DFT results

PET-OMAD-S (machine-learned potential) gives Al5As4P (I-4) a cell volume V (20 atoms) of 447.4 Å³ and a volume per atom of 22.37 Å³. r²SCAN predicts that intermetallic Pd2AgZn6 (P-62m) has a cell volume V (Z = 1) of 131.2 Å³.